formula	symmetry	method	remark	result
AuBrCl2	C2/m	rev-vdW-DF2	-	unit cell volume 453.6 Å³; number of formula units Z 4
BaHF	Pnma	vdW-DF-cx	-	unit cell volume 219.5 Å³; number of atoms in the cell 12
ZrNb2Pb intermetallic	P42/mmc	r²SCAN	-	unit cell volume 162.2 Å³; number of atoms in the cell 8
europium silver arsenide (EuAgAs)	P63/mmc	r²SCAN	doubtful: the cell isn't fully relaxed	unit cell volume 141.3 Å³; number of formula units Z 2
magnesium vanadium sulfide (MgV2S3)	R-3c	r²SCAN	-	unit cell volume (hexagonal axes, Z = 6) 590.0 Å³
spinel ZnCr2S4	-	r2SCAN+rVV10	-	unit cell volume 990.1 Å³; number of atoms in the cell 56
LaIrPt intermetallic	Imma	SevenNet-l3i5 (machine-learned potential)	-	unit cell volume 236.6 Å³; number of atoms in the cell 12
In5AlN4As2	P3m1	r²SCAN	-	unit cell volume 219.8 Å³; number of formula units Z 1
Cd4Sb2Te	I4/mmm	GGA-PBEsol	-	unit cell volume (14 atoms) 438.5 Å³; volume per atom 31.32 Å³
GeSiC	P3m1	GFN1-xTB (tight binding)	-	unit cell volume 92.13 Å³; number of atoms in the cell 6
samarium rhodium oxide (SmRhO3)	P21/m	r2SCAN+rVV10	-	unit cell volume (40 atoms) 465.6 Å³; volume per atom 11.64 Å³
tin oxide (Sn2O3)	Pca21	r2SCAN+rVV10	-	unit cell volume (20 atoms) 295.2 Å³